Calculated properties

formula	space group	method	result
La6CSe5	No. 12	r2SCAN+rVV10	bare intraband plasma frequency ħω_p 3.64 eV; minimum unscreened plasma energy over polarizations 3.52 eV; lowest plasmon energy 1.65 eV; above-plasmon transparency window width 0.00 eV; α_s (opaque sample) 57 %; VLT (10 nm film) 73 %
FrSbCl6	C2/c	hybrid DFT (HSE06)	calculated energy band gap 3.40 eV